{"formula": "monoclinic Cd2HgS3", "sg": "Cc, monoclinic", "case": "Hg_Cd, site 4a at 0.5 0.08 0.5, in the growth that favours it most", "xc": "r2SCAN+rVV10 with HSE06 band edges", "formation energy with the Fermi level at midgap [eV]": 0.08}
{"formula": "KBOF2", "sg": "P21/c", "case": "O vacancy, site 4e at 0.14 0.24 0.63, in the growth that favours it most", "xc": "r2SCAN with HSE06 band edges", "remark": "further charges may be stable", "formation energy with the Fermi level at midgap [eV]": 1.44}
{"formula": "cubic Y2O3", "sg": "Ia-3", "case": "Ga on Y's site, site 8a at 0 0 0, in the growth that favours it most", "xc": "r2SCAN with HSE06 band edges", "formation energy with the Fermi level at midgap [eV]": 1.56}
{"formula": "orthorhombic BeHgS2", "sg": "Pna2_1, orthorhombic", "case": "S_i, in the growth that favours it most", "xc": "r2SCAN with HSE06 band edges", "formation energy with the Fermi level at midgap [eV]": 2.10}